| Crystal | Space group | System | Functional | Remark | Result |
|---|---|---|---|---|---|
| HgCs2SiTe4 | I-42m | - | r2SCAN+rVV10 | - | hole effective mass m_h* in the (001) plane 0.90 m_0; hole effective mass along the c axis 0.94 m_0 |
| yttrium scandium telluride Y2Sc4Te9 | P-3c1 | - | r2SCAN+rVV10 shifted to the HSE06 gap | - | theoretical blueshift of the absorption onset from the bandgap 0.17 eV; direct absorption edge (α = 10 μm⁻¹) 2.00 eV; direct-transition absorption coefficient α(589 nm) 19 per μm; ideal PCE at 0.5 μm absorber thickness (direct transitions only) 28.0 % |
| amorphous Fe61B29Cu10 | - | - | DFT-r2SCAN | a learned potential made the glass | specific heat capacity in the harmonic approximation at 500 K 0.529 J g⁻¹ K⁻¹; specific heat capacity in the harmonic approximation at 600 K 0.541 J g⁻¹ K⁻¹ |
| sodium copper titanium selenide NaCu3TiSe4 | Cm | - | DFT-r2SCAN | - | largest principal value of the r2SCAN BTE lattice thermal conductivity tensor at 300 K 1.78 W/m·K |
| δ-germanium disulphide | I4_1/acd | (112) slab, top layer 0.5 S (out of 5 S), then Ge, 4.5 S (out of 5 S) and 3 S, from the bulk band edges | DFT-HSE06 | - | CBM depth below vacuum 4.20 eV |
| titanium manganese phosphide TiMnP | Pnma | - | DFT-r2SCAN | - | ω_p 1.74 eV; rms Fermi velocity ⟨v_F²⟩^(1/2) 2.77 ×10⁵ m/s; resistivity–mean free path product (ρλ) 47.5 ×10⁻¹⁶ Ω m²; ω_p,min 1.46 eV; largest principal plasma frequency 1.87 eV; ρ × λ (best axis) 40.4 ×10⁻¹⁶ Ω m² |
| C11H13N3O3 | P-1 | - | r2SCAN+rVV10 | - | ΔE(VB1–VB2) 0.01 eV |
| lanthanum nickel germanide LaNi2Ge2 | P4/nmm | - | DFT-r2SCAN | - | average QTAIM charge of La 1.54 e; average QTAIM charge of Ni -0.41 e; average QTAIM charge of Ge -0.36 e |
| BaNiC2O6 | R-3 | - | r2SCAN+U | - | paramagnetic Curie temperature θ_p -21 K |
| BN | F-43m | Be on B's site next to a vacancy of B | DFT-HSE06 | Be_B–v_B(-3) may not be converged; Be_B–v_B(-4) may not be converged; Be_B–v_B can rearrange into a lower defect | transition level (−3/−4) above E_v 4.75 eV; transition level (−3/−4) below E_c 1.05 eV |
| ZrSn2 intermetallic | Fddd | - | DFT-r2SCAN | - | ω_max 215 cm-1; average phonon frequency 130 cm-1; Debye temperature θ_D from the average phonon frequency 250 K; largest frequency gap in the phonon band structure 0 cm-1; vibrational zero-point energy 24.2 meV/atom; specific heat at constant volume at 298 K 0.220 J g⁻¹ K⁻¹ |
| InAsSTe2 | Imm2 | - | DFT-PBEsol | - | volume 26.1 Å3/atom |